Simulation summary

Within r2SCAN, AgLuSn (P-62m) is found to have a Re εr at 633 nm wavelength of 11 and an ε2 at 633 nm of 20.
Within r²SCAN+rVV10, Li4SmTe8Y3 (R-3m) is found to have a mh (∥ ab) of 1.2 m0 and a c-axis hole effective mass of 0.28 m0.